DFT results

Compound & Space group & Method & Result \\
\hline
AgC3N2H6S & P-1 & r2SCAN+rVV10 & unit cell volume 274.8 Å³; number of atoms in the cell 26; volume per atom 10.57 Å³ \\
Tb5Au2Bi & I4/mcm & DFT (r2SCAN) & unit cell volume (32 atoms) 867.5 Å³ \\
GdSeS & P4/nmm & DFT (PBE) & unit cell volume (Z = 2) 131.7 Å³ \\
MgLa2SnO6 & R-3 & HISS & unit cell volume (hexagonal axes, Z = 3) 380.5 Å³; volume per atom 12.68 Å³ \\